DFT results

formula; space group; system; method; result
Mn₂Co₃Al; P3̄m1; -; phonons alone in PBEsol, with the spins held in order, at 300 K; "ρph(300 K) 53.37 micro-ohm cm; mean free path of conduction electrons at 300 K limited by lattice vibrations alone 3.9 nm"
Ti₂CSe; P6₃/mmc; spin-orbit: if heavy; phonons alone in r2SCAN, at 300 K; "ρph(300 K) 22.07 micro-ohm cm; electron λ_mfp (300 K, r2SCAN, any SOC correction applied) 14.7 nm"